DFT results

Within r2SCAN, static, by perturbation theory, Ga₃LiAs₂Se₂ (P4̄m2) is found to have a static powder d_eff of 26.76 pm/V and a max. static d_eff (all polarizations parallel) of 36.57 pm/V.